Formula & Symmetry & Theory & Remark & Net magnetic moment [μB per formula unit] \\
\hline
rhombohedral TlCdF₃ & No. 160 & r2SCAN & - & 0.00 \\
orthorhombic Th₇In₉ & No. 38 & PBE & - & 0.00 \\
orthorhombic Ca₂Ir₃Al₉ & No. 63 & r2SCAN & - & 0.00 \\
tetragonal Hg₃ZnSe₄ & No. 121 & r2SCANh & - & 0.00 \\
rhombohedral CoPtF₆ & No. 148 & r2SCAN+U & - & 3.00 \\
tetragonal CsNi₂Sb₂ & No. 139 & r2SCAN & - & 0.00 \\
rhombohedral CaMn₂PuO₆ & No. 146 & r2SCAN+U & - & 12.0 \\
tetragonal LaAcCuO₄ & No. 107 & r2SCAN & - & 0.00 \\
monoclinic BaAuNiF₆ & No. 5 & r2SCAN & another spin order may be lower & 1.00 \\
monoclinic TiS₃ & No. 11 & r2SCAN+D4 & - & 0.00 \\
rhombohedral ZnNiF₆ & No. 148 & r2SCAN+rVV10 & - & 0.00 \\
HfC & P63/mmc & r2SCAN & - & 0.00 \\
trigonal K₂SnAs₂S₆ & No. 147 & rev-vdW-DF2 & - & 0.00 \\
cubic BeFe₂Si & No. 225 & PBEsol+SOC & - & 1.06 \\
monoclinic LiCuF₄ & No. 14 & r2SCAN & - & 0.00 \\
ZnGeC8O8N12H20Cl4 & P-1 & HSE06+D3 & - & 0.00 \\
orthorhombic CoPt₅ & No. 65 & r2SCAN & - & 3.61 \\
rhombohedral YSc₂N & No. 166 & r2SCAN & - & 0.00 \\
tetragonal PaPt₅Al & No. 123 & r2SCAN & - & 0.00 \\
cation-ordered rock salt Li₃NbO₄ & - & r2SCAN & - & 0.00 \\
monoclinic Zn₂Be₂SeS₃ & No. 4 & r2SCAN+rVV10 & - & 0.00 \\
monoclinic LaSc₃Si₃ & No. 14 & r2SCAN & the magnetic order is undecided & 0.57 \\
monoclinic Mg₅Ti₁₃O₃₀ & No. 6 & r2SCAN & the magnetic order is undecided & 2.00 \\
monoclinic Na₂PbO₃ & No. 12 & r2SCAN & - & 0.00 \\